First-principles data

We ran r2SCAN+rVV10 on nickel(111)/calcite-type calcium carbonate (101̄4) (remark: this method failed a lab check: a work of adhesion's change between two substrates) and found that its interface separation energy is 0.77 J/m2, its adhesion work (no more than twice the surface energy of the metal) is 0.77 J/m2 and its wetting angle is 133 degrees.
We ran r2SCAN+rVV10 on hexagonal samarium(0001) on a 4H silicon carbide (0001)A substrate (remark: this method failed a lab check: work of separation) and found that its work of separation per unit area is 4.48 J/m2.
We ran r2SCAN+rVV10 on rhodium(111)/carbon(001) (diamond type) (remark: this method failed its lab check) and found that its interface separation energy is 4.01 J/m2, its adhesion work (no more than twice the surface energy of the metal) is 4.01 J/m2 and its wetting angle is 60 degrees. Experimentally, Rh on C (graphite) has a work of adhesion of 3.185 J/m² (2273 K, liquid metal, carbon-free melt, non-equilibrium contact).
We ran r2SCAN+rVV10 on Pm-3m LaCd(111) on P42/mnm TiO2(101) (remark: this method failed a lab check: work of separation) and found that its work of separation per unit area is 1.97 J/m2.
When cubic iron(110) on a chalcopyrite copper aluminum ditelluride (110) substrate is calculated with r2SCAN+rVV10 (remark: this method failed a lab check: work of separation), the work of separation per unit area is 2.00 J/m2.
We ran r2SCAN+rVV10 on cubic cobalt monosilicide (100) on a cubic antiperovskite Ca₃PN(100) substrate (remark: this method failed a lab check: work of separation) and found that its work of separation per unit area is 1.99 J/m2.
We ran r2SCAN+rVV10 on B2 YAg(110) on a tetragonal Sr₂ZnN₂(001) substrate (remark: this method failed a lab check: work of separation) and found that its work of separation per unit area is 1.55 J/m2.
When I41/amd Mo2N(001) on P63/mmc Hf(10-11) is calculated with r2SCAN+rVV10, the work of separation per unit area is 4.48 J/m2, the closest atomic contact across the interface is 2.13 angstrom and the contact potential difference (CPD) is -0.424 eV.
We ran r2SCAN+rVV10 on tetragonal barium triselenide (100) on a rhombohedral ferric oxide (0001) substrate and found that its work of separation per unit area is 0.98 J/m2, its closest atomic contact across the interface is 2.39 angstrom and its interface dipole potential is 1.94 eV.
When P63mc CdSe(10-10) on P-3m1 Mg3Sb2(10-11) is calculated with r2SCAN+rVV10, the work of separation per unit area is 0.57 J/m2, the closest atomic contact across the interface is 2.55 angstrom and the interface dipole potential is 1.23 eV.
When hexagonal zinc oxide (101̄0) on an orthorhombic InGaN₂(010) [wurtzite (10-10)] substrate is calculated with r2SCAN+rVV10, the work of separation per unit area is 2.88 J/m2, the closest atomic contact across the interface is 1.98 angstrom and the interface dipole potential is 0.155 eV.
We ran r2SCAN+rVV10 on cubic nickel monoaluminide (110) on a η′-Cu₆Sn₅(100) substrate and found that its work of separation per unit area is 2.15 J/m2, its closest atomic contact across the interface is 2.39 angstrom and its contact potential difference (CPD) is 0.356 eV.
When I4/mmm Na2HgO2(001) on Fm-3m Rb2SnCl6(100) is calculated with r2SCAN+rVV10, the work of separation per unit area is 0.183 J/m2, the closest atomic contact across the interface is 2.81 angstrom and the interface dipole potential is -0.214 eV.
When P-6m2 MoC(10-11) on P2/c LuTaO4(010) is calculated with r2SCAN+rVV10 (remark: this method failed a lab check: work of separation), the work of separation per unit area is 1.28 J/m2.
When P63/mmc WS2(0001) on P-3m1 SrMg2N2(0001) is calculated with r2SCAN+rVV10, the work of separation per unit area is 0.52 J/m2, the closest atomic contact across the interface is 2.84 angstrom and the interface dipole potential is 0.86 eV.
When R-3m B(11-20) on F-43m ZnSe(110) is calculated with r2SCAN+rVV10, the work of separation per unit area is 1.27 J/m2, the closest atomic contact across the interface is 1.97 angstrom and the interface dipole potential is -1.04 eV.
When I-42d AgInSe2(110) on F-43m CdSe(110) is calculated with r2SCAN+rVV10, the work of separation per unit interface area is 0.89 J/m2, the minimum atom–atom separation across the interface is 2.61 angstrom and the interface dipole energy is 0.11 eV.
We ran r2SCAN+rVV10 on orthorhombic Gd₃NbO₇(100) on a rhombohedral zinc metatitanate (101̄4) substrate and found that its work of separation per unit area is 1.58 J/m2, its closest atomic contact across the interface is 1.90 angstrom and its interface dipole potential is -2.05 eV.
When iridium(001)/calcite-type magnesium carbonate (101̄4) is calculated with r2SCAN+rVV10 (remark: this method failed a lab check: a work of adhesion's change between two substrates), the interface separation energy is 0.800 J/m2, the adhesion work (no more than twice the surface energy of the metal) is 0.801 J/m2 and the wetting angle is 141 degrees.
We ran r2SCAN+rVV10 on fcc aluminum(111) on an orthorhombic niobium monoboride (010) substrate, fit 4 and found that its work of separation per unit area is 3.74 J/m2, its closest atomic contact across the interface is 2.35 angstrom and its contact potential difference (CPD) is 0.0456 eV.
When cubic lithium sulfide (111) on a trigonal Ge₂As₂Te₅(0001) substrate is calculated with r2SCAN+rVV10, the work of separation per unit area is 0.301 J/m2, the closest atomic contact across the interface is 3.43 angstrom and the interface dipole potential is -0.498 eV.
When monoclinic niobium diantimonide (001) on a tetragonal barium molybdate (101) substrate, fit 2 is calculated with r2SCAN+rVV10 (remark: this method failed a lab check: work of separation), the work of separation per unit area is 1.15 J/m2.
When cubic cobalt aluminide (111) on an orthorhombic calcium hydride (001) substrate is calculated with r2SCAN+rVV10 (remark: this method failed a lab check: work of separation), the work of separation per unit area is 2.25 J/m2.
When rhombohedral calcium cyanamide (011̄2) on an orthorhombic Ca₃GeO(001) substrate is calculated with r2SCAN+rVV10, the work of separation per unit area is 0.675 J/m2, the closest atomic contact across the interface is 2.40 angstrom and the interface dipole potential is -0.401 eV.
We ran r2SCAN+rVV10 on P63/mmc ZrNi3(0001) on Fm-3m NdTe(100) and found that its work of separation per unit area is 2.16 J/m2, its closest atomic contact across the interface is 2.60 angstrom and its contact potential difference (CPD) is 1.63 eV.
We ran r2SCAN+rVV10 on Cc BiScO3(010) on F-43m BAs(110) and found that its work of separation per unit area is 1.57 J/m2 and its closest atomic contact across the interface is 1.38 angstrom.
When cubic iridium(110) on a cubic lanthanum tristannide (110) substrate is calculated with r2SCAN+rVV10, the work of separation per unit area is 3.86 J/m2, the closest atomic contact across the interface is 2.69 angstrom and the contact potential difference (CPD) is 0.79 eV.
We ran r2SCAN+rVV10 on bcc tantalum(110) on a tetragonal V₈N(100) substrate and found that its work of separation per unit area is 5.33 J/m2, its closest atomic contact across the interface is 2.53 angstrom and its contact potential difference (CPD) is 0.06 eV.
When Fm-3m K2SnCl6(100) on R-3c Al2O3(01-12) is calculated with r2SCAN+rVV10, the work of separation per unit area is 0.446 J/m2, the closest atomic contact across the interface is 2.55 angstrom and the interface dipole potential is -2.95 eV.
We ran r2SCAN+rVV10 on cubic ceria(111) on a trigonal palladium thiophosphate (0001) substrate and found that its work of separation per unit area is 0.116 J/m2, its closest atomic contact across the interface is 3.02 angstrom and its interface dipole potential is -0.00918 eV.
We ran r2SCAN+rVV10 on hexagonal chromium aluminum carbide (0001) on a tetragonal dizirconium silicide (101) substrate and found that its work of separation per unit area is 4.05 J/m2, its closest atomic contact across the interface is 2.32 angstrom and its contact potential difference (CPD) is 1.44 eV.
When cubic ZrRh₃(110) on a cubic trimolybdenum silicide (110) substrate is calculated with r2SCAN+rVV10, the work of separation per unit area is 5.65 J/m2, the closest atomic contact across the interface is 2.46 angstrom and the contact potential difference (CPD) is 0.567 eV.